First-principles data

| formula | space group | method | remark | result |
|---|---|---|---|---|
| CsCd4Bi3 | P4/mmm | r2SCAN-L | - | unit cell volume 274.9 Å³; number of atoms in the cell 8 |
| zinc-blende tin antimonide | - | SevenNet-0 (machine-learned potential) | - | unit cell volume 312.5 Å³; number of formula units Z 4 |
| Sc2ZnS | Cmcm | PBEsol | - | unit cell volume (16 atoms) 287.3 Å³ |
| AgBrCl | P2_1/m | GFN1-xTB (tight binding) | doubtful: it relaxed to a cell whose proportions differ from the given one's by over 8% | unit cell volume 153.5 Å³; number of atoms in the cell 6 |